DFT (r2SCAN) predicts that RbGaAs2O7 in P-1 has a Bader partial charge averaged over Rb sites of 0.89 e, a Bader partial charge averaged over Ga sites of 2.12 e, a Bader partial charge averaged over As sites of 2.83 e and a Bader partial charge averaged over O sites of -1.24 e.

DFT (r2SCAN) gives MoO3 in P-1, triclinic a Bader partial charge averaged over Mo sites of 2.87 e and a Bader partial charge averaged over O sites of -0.96 e.

DFT (r2SCAN) predicts that Ti3NbMn2 in P4/mmm, tetragonal has a Bader partial charge averaged over Ti sites of 1.05 e, a Bader partial charge averaged over Nb sites of -0.60 e and a Bader partial charge averaged over Mn sites of -1.28 e.

r2SCAN+rVV10 predicts that YBiS in P4/nmm, tetragonal has a Bader partial charge averaged over Y sites of 1.92 e, a Bader partial charge averaged over Bi sites of -0.59 e and a Bader partial charge averaged over S sites of -1.33 e.

DFT (r2SCAN) predicts that Pd6Cu5In in Cmmm, orthorhombic has a Bader partial charge averaged over Pd sites of -0.32 e, a Bader partial charge averaged over Cu sites of 0.23 e and a Bader partial charge averaged over In sites of 0.81 e.

DFT (r2SCAN) gives MgNiIn3 in P21/m a Bader partial charge averaged over Mg sites of 1.46 e, a Bader partial charge averaged over Ni sites of -0.90 e and a Bader partial charge averaged over In sites of -0.19 e.

DFT (r2SCAN) gives YScPdCu in F-43m a Bader partial charge averaged over Y sites of 1.61 e, a Bader partial charge averaged over Sc sites of 1.52 e, a Bader partial charge averaged over Pd sites of -1.88 e and a Bader partial charge averaged over Cu sites of -1.25 e.

DFT (r2SCAN) predicts that La2AuSi in P2_1/m, monoclinic has a Bader partial charge averaged over La sites of 1.44 e, a Bader partial charge averaged over Au sites of -1.52 e and a Bader partial charge averaged over Si sites of -1.36 e.

DFT (r2SCAN) predicts that MgPd8As2 in Cm, monoclinic has a Bader partial charge averaged over Mg sites of 1.61 e, a Bader partial charge averaged over Pd sites of -0.25 e and a Bader partial charge averaged over As sites of 0.21 e.

r2SCAN+rVV10 gives K3CeSc3Se8 in R-3m, rhombohedral a Bader partial charge averaged over K sites of 0.80 e, a Bader partial charge averaged over Ce sites of 1.83 e, a Bader partial charge averaged over Sc sites of 1.82 e and a Bader partial charge averaged over Se sites of -1.21 e.

DFT (r2SCAN) predicts that La3Zr2TaN6 in C2/m, monoclinic has a Bader partial charge averaged over La sites of 1.39 e, a Bader partial charge averaged over Zr sites of 2.19 e, a Bader partial charge averaged over Ta sites of 2.41 e and a Bader partial charge averaged over N sites of -1.83 e.

DFT (r2SCAN) gives Au2ZrSn in I4/mmm, tetragonal a Bader partial charge averaged over Au sites of -0.85 e, a Bader partial charge averaged over Zr sites of 1.64 e and a Bader partial charge averaged over Sn sites of 0.06 e.

r2SCAN+rVV10 predicts that C20H34N2NiO4P2S4 in P-1, triclinic has a Bader partial charge averaged over S sites of -0.94 e.

r2SCAN+U gives BaCrAsO6 in P312, trigonal a Bader partial charge averaged over Ba sites of 1.71 e, a Bader partial charge averaged over Cr sites of 2.19 e, a Bader partial charge averaged over As sites of 2.86 e and a Bader partial charge averaged over O sites of -1.13 e.

r2SCAN+U+rVV10 predicts that CsCoCl3 in P6_3/mmc, hexagonal has a Bader partial charge averaged over Cs sites of 0.88 e, a Bader partial charge averaged over Co sites of 1.25 e and a Bader partial charge averaged over Cl sites of -0.71 e.

DFT (r2SCAN) predicts that La5Pd2Ge5 in C2/m, monoclinic has a Bader partial charge averaged over La sites of 1.49 e, a Bader partial charge averaged over Pd sites of -0.92 e and a Bader partial charge averaged over Ge sites of -1.12 e.